Computed values

We ran DFT (r2SCAN) on orthorhombic Bi4O4Se3 (Amm2, no. 38) (remark: signs depend on the cell's orientation) and found that its SHG coefficient d33 is -34.5 pm/V, its SHG coefficient d32 is -13.8 pm/V and its SHG coefficient d31 is -2.07 pm/V.